Simulation summary

Q: What does DFT-r2SCAN give for a crystalline MoNb gate electrode on amorphous HfO2, with 4.5 O/nm² at the interface (remark: a learned potential made the glass)?
A: The work function of the separated electrode is 5.032 eV and the ideal work of separation with unrelaxed surfaces is 2.797 J/m2.

Q: What does DFT-r2SCAN give for a largely disordered Y3Zn gate electrode on amorphous Al2O3, with 2 O/nm² at the interface (remark: a learned potential made the glass)?
A: The work function of the separated electrode is 3.085 eV and the ideal work of separation with unrelaxed surfaces is 4.108 J/m2.

Q: What does DFT-r2SCAN give for Ta3Mo on amorphous ZrO2 (remark: a learned potential made the glass)?
A: The work function of the separated electrode is 4.03 eV and the ideal work of separation with unrelaxed surfaces is 3.67 J/m2.

Task: estimate the DFT-r2SCAN result for largely disordered Ru3Lu on amorphous ZrO2 with 4.5 O/nm² between them (remark: a learned potential made the glass).
Answer: work function of the separated electrode 3.983 eV